First-principles data

crystal & space group & functional & heat capacity at constant pressure at 300 K by PBEsol [J/(mol K)] \\
\hline
Cd$_{2}$Au$_{4}$Ba & Pnnm & PBEsol, quasi-harmonic to first order, at constant pressure, with the electrons' part, if any & 179.9 \\